DFT-PBEsol run on tetragonal MoWAl6 in P4/mmm, No. 123 finished: frequency of the lowest Γ-point optical mode (negative values denote imaginary frequencies) = 111.4 cm-1
PET-OMat-S (machine-learned potential) run on cobalt dichloride, isolated sheet, ε_biax = +2.4% in plane finished: frequency of the lowest Γ-point optical mode (negative values denote imaginary frequencies) = 142.1 cm-1
PBE+D3(BJ) run on trigonal magnesium tin nitride in P3m1, No. 156, at the lattice parameters of MgGeN2 finished: frequency of the lowest Γ-point optical mode (negative values denote imaginary frequencies) = 84.31 cm-1
LAK run on aluminium arsenide, +3% axial strain in the [001] direction finished: frequency of the lowest Γ-point optical mode (negative values denote imaginary frequencies) = 356.4 cm-1
PET-OMAD-S (machine-learned potential) run on orthorhombic InScN2 in Pna2_1, No. 33 finished: frequency of the lowest Γ-point optical mode (negative values denote imaginary frequencies) = 91.09 cm-1
DFT-PBEsol run on orthorhombic Hf2WVO8 in Cmmm, No. 65 finished: frequency of the lowest Γ-point optical mode (negative values denote imaginary frequencies) = 68.79 cm-1
MACE-MPA-0 (machine-learned potential) run on AgCuGa2O4 in P-6m2 finished: frequency of the lowest Γ-point optical mode (negative values denote imaginary frequencies) = 47.19 cm-1
MACE-MPA-0 (machine-learned potential) run on cubic ZrPtGe in F-43m, No. 216 finished: frequency of the lowest Γ-point optical mode (negative values denote imaginary frequencies) = 171.2 cm-1
PET-OMAD-S (machine-learned potential) run on rhombohedral silver hydrogen difluoride in R-3m, No. 166 finished: frequency of the lowest Γ-point optical mode (negative values denote imaginary frequencies) = 109.8 cm-1
DFT-PBEsol run on CuAu-ordered InGaP2 in P-4m2, No. 115, +0.75% axial strain in the [110] direction finished: frequency of the lowest Γ-point optical mode (negative values denote imaginary frequencies) = 79.18 cm-1
DFT-PBEsol run on AlB2-type YB2 in P6/mmm, -1.5% biaxial strain in the (10-10) plane finished: frequency of the lowest Γ-point optical mode (negative values denote imaginary frequencies) = 371.4 cm-1, electron-phonon interaction constant lambda = 0.375, electron mean free path at 300 K = 10.54 nm
PET-OMAD-S (machine-learned potential) run on OsSi in P213, on the lattice of CoSi finished: frequency of the lowest Γ-point optical mode (negative values denote imaginary frequencies) = 174.1 cm-1
PET-MAD-S 1.6 (machine-learned potential) run on half-Heusler zirconium nickel stannide in F-43m, No. 216 finished: frequency of the lowest Γ-point optical mode (negative values denote imaginary frequencies) = 195.1 cm-1, average lattice thermal conductivity at 300 K = 14.28 W/m-K, isotopically pure lattice thermal conductivity κ_pure at 300 K, averaged over x, y and z = 15.19 W/m-K; vs experiment: thermal conductivity = 11.14 W/(m K) (half-Heusler, 298 K)
DFT-r2SCAN run on tetragonal TiRuIrAl in P4mm, No. 99, +2% axial strain in the [110] direction finished: frequency of the lowest Γ-point optical mode (negative values denote imaginary frequencies) = 135.5 cm-1
PET-OMat-S (machine-learned potential) run on tetragonal TiTaW2 in P4/mmm, No. 123 finished: frequency of the lowest Γ-point optical mode (negative values denote imaginary frequencies) = 102.5 cm-1
PET-OMAD-S+D3(BJ) (machine-learned potential) run on hexagonal KSnP in P6_3mc, No. 186, at the lattice parameters of KSnAs finished: frequency of the lowest Γ-point optical mode (negative values denote imaginary frequencies) = 42.89 cm-1